Simulation summary

Q: What does SG4 give for ZrTiC2 (Pmmn)?
A: The unit-cell volume is 90.73 Å³ and the number of formula units Z is 2.

Task: estimate the rev-vdW-DF2 result for HfNiC2 (No. 129).
Answer: unit-cell volume 80.28 Å³, number of formula units Z 2 and volume per atom 10.04 Å³